Simulation summary

Ag4Br2I5Cl (space group Cm) was studied in r²SCAN+D3(BJ), where its avg. distance from Cl to its 2 NNs equals 2.486 Å and its avg. distance from I to its 2 NNs equals 2.791 Å.